With r2SCAN+U, we obtain for Mn₂Li₃Cl₈ in #12 a density of states at the Fermi energy of 0.43 per eV per atom.

Calculations on hexagonal Sm (0001) covered by orthorhombic CrB (111) with r2SCAN+rVV10 yield an interfacial work of separation of 3.55 J/m^2, a shortest interfacial contact distance of 2.46 Å and a junction contact potential of 1.76 eV.

Calculations on Y₅GeP₄ in #87 with DFT-r2SCAN yield a calculated bandgap energy of 0.00 eV.

With DFT-r2SCAN, we obtain for WO₈P₂ in #14 an E_coh (SOC) of 5.61 eV atom⁻¹.